Calculated properties

We ran r²SCAN on copper cadmium oxide (Cu2CdO2) [C2/c, #15] and found that its unit-cell volume is 263.6 Å³, its number of atoms in the cell is 20 and its volume per atom is 13.18 Å³.
When praseodymium palladium germanide (Pr3Pd4Ge4) [Immm, #71] is calculated with r²SCAN, the unit cell volume (Z = 2) is 459.1 Å³.
When hafnium titanium carbide (HfTiC2) [R-3m, #166] is calculated with PET-OMat-S (machine-learned potential), the volume of the conventional unit cell (hexagonal axes) is 136.7 Å³ and the number of formula units Z is 3.
When potassium mercury manganese bromide (KHgMnBr5) [C2/c, #15] is calculated with r2SCAN+U+rVV10, the cell volume (32 atoms) is 1030 Å³.
We ran r2SCANh on cubic elpasolite Cs2KMnF6 and found that its unit-cell volume (Z = 4) is 735.6 Å³.
We ran PBEsol on intermetallic TaFe6Ga [P4/mmm, #123] and found that its cell volume (8 atoms) is 95.69 Å³.
When RuNiSi4 [R-3m] is calculated with PBE, the unit cell volume (hexagonal axes) is 257.8 Å³, the number of formula units Z is 3 and the volume per atom is 14.32 Å³.
When Pb2SSe [R3m, #160] is calculated with rVV10, the unit cell volume (hexagonal axes) is 354.8 Å³ and the number of formula units Z is 3.
When La2Co2O5 [I-42m] is calculated with r²SCAN, the conventional cell volume (Z = 2) is 248.6 Å³.
We ran r2SCAN+rVV10 on C7H5MgNO5 [P21/c, #14] and found that its unit cell volume (76 atoms) is 730.4 Å³ and its volume per atom is 9.610 Å³.
When Sc3BSn [Pm-3m, #221] is calculated with PBEsol, the cell volume V is 97.36 Å³ and the number of formula units Z is 1.
When Cu4SiGeS4Te2 [Cm, #8] is calculated with PBEsol, the cell volume V is 479.4 Å³ and the number of atoms in the cell is 24.